Computed values

Within r2SCAN meta-GGA, InLi4O2 (space group #166) is found to have a magnetic moment of 0.00 μB per formula unit. Within DFT (PBEsol), Pd4CoFeSi10 (space group #12) is found to have a total magnetic moment of 0.24 μB per formula unit. Bi2CrMnO6 (space group C2/c) was studied in r2SCAN meta-GGA (remark: another spin order may be lower), where its magnetic moment equals 7.0 μB per formula unit. Pa2RhSb4 (space group P-4m2) was studied in r2SCAN+rVV10, where its magnetic moment equals 0.00 μB/formula unit. Within r2SCAN meta-GGA, Cu3GeTa2NbO11 (space group #15) is found to have a magnetic moment of 0.00 μB per formula unit. Within WC, Co3Si2Ge (space group P-3m1) (remark: another spin order may be lower) is found to have a total spin moment of 1.61 μB/formula unit. MgTi11O20 (space group Cm) was studied in r2SCAN+U, where its total magnetic moment equals 0.00 μB/formula unit. MnMgF4 (space group #109) was studied in r2SCAN+U, where its total magnetic moment equals 0.00 μB per formula unit. Within RPBE, cubic RuSrO3 is found to have a magnetic moment of 1.91 μB per formula unit. Within r2SCAN meta-GGA, Li2Sr4(O2)5 (space group P21/c) is found to have a magnetic moment of 0.00 μB per formula unit. LuAgF4 (space group #140) was studied in r2SCAN meta-GGA, where its net moment per formula unit equals 0.00 μB. Within r2SCAN meta-GGA, LuNd3 (space group #221) (remark: 4f moments left out) is found to have a total magnetic moment of 0.00 μB per formula unit.